Calculated properties

r²SCAN+U gives tetragonal PdTi2O6 (P42/mnm, no. 136) a volume of the conventional unit cell of 189.9 Å³ and a number of atoms in the cell of 18.

DFT (r2SCAN) predicts that orthorhombic CeAu2Ge2 (Fmmm, no. 69) (remark: doubtful) has a volume of the conventional unit cell (Z = 4) of 411.9 Å³.